Calculated properties

When Hg4S2SeTe (Amm2, No. 38) is calculated with Stillinger-Weber (force field) (remark: without LO-TO splitting), the top zone-centre optical mode is 334 1/cm.

When Y2ZnFe3 (R-3m) is calculated with PET-OMat-S (machine-learned potential) (remark: without LO-TO splitting), the top zone-centre optical mode is 228 1/cm.